First-principles data

C₁₆H₁₀ZnN₄S₄ in C2, no. 5, -1% biaxial strain parallel to (010) by rVV10 -> hole effective mass m_h* harmonically averaged over directions 4.331 m_e, ΔE vs. the undeformed cell 0.098 meV/atom, mean in-plane stress σ_∥ (positive = tensile) -0.146 GPa